{"compound": "orthorhombic Sc2Mn3Fe", "space_group": "Cmcm", "method": "r2SCAN meta-GGA", "ΔE_hull [meV per atom]": 70, "E_coh [eV per atom]": 3.81, "DOS at the Fermi level [per eV per atom]": 0.53, "unrenormalized Sommerfeld coefficient γ_0 [mJ/(mol K²)]": 7.50, "mass density [g cm⁻³]": 5.38}
{"compound": "cubic ZrNiCuIn", "space_group": "F-43m", "method": "r2SCAN meta-GGA", "ΔE_hull [meV per atom]": 0.0, "E_coh [eV per atom]": 4.54, "DOS at the Fermi level [per eV per atom]": 0.38, "unrenormalized Sommerfeld coefficient γ_0 [mJ/(mol K²)]": 3.60, "mass density [g cm⁻³]": 8.63}